DFT results

1. InGa<sub>2</sub>N<sub>3</sub> (Imm2), temperature: 300: Boltzmann equation in r2SCAN+rVV10 mean phonon thermal conductivity κ<sub>ph</sub> at 300 K calculated using r2SCAN with van der Waals corrections 84.6 W/m·K, lattice thermal conductivity along the least conductive direction at 300 K (BTE, r2SCAN) 75.21 W/m·K, anisotropy factor κ<sub>lat</sub>(max)/κ<sub>lat</sub>(min) at T = 300 K from the BTE with the r2SCAN meta-GGA 1.33, mean ratio of phonon line width to phonon frequency at 300 K (DFT-BTE, r2SCAN) 0.23 %, coherence fraction κ<sub>C</sub>/(κ<sub>P</sub> + κ<sub>C</sub>) at 300 K from r2SCAN BTE calculations 0.09 %
2. CaC<sub>2</sub>(310) surface (I4/mmm), terminated by a half layer of CaC<sub>2</sub>, with CaC<sub>2</sub> beneath: DFT (r2SCAN) surface energy σ 0.8 J/m^2